## KMoO₃ (#221)
r²SCAN results
remark: the magnetic order is undecided
total magnetic moment per formula unit: 0.14 μB

## Pb₁₅CrTe₁₆ (#229)
HSE results
total magnetic moment per formula unit: 4.00 μB

## FeMoPSb (#6)
revPBE results
remark: another spin order may be lower
total magnetic moment per formula unit: 1.06 μB

## TaW₇ (#229)
r²SCAN results
total magnetic moment per formula unit: 0.00 μB

## Rb₂Zn₂O₃ (#14)
r²SCAN results
total magnetic moment per formula unit: 0.00 μB

## CuNi₃O₄ (#65)
r²SCAN+U results
remark: the magnetic order is undecided
total magnetic moment per formula unit: 0.00 μB

## Sc₂SnO₄ (#71)
r²SCAN+rVV10 results
total magnetic moment per formula unit: 0.00 μB

## MnCoSi (#62)
optB88-vdW results
total magnetic moment per formula unit: 3.13 μB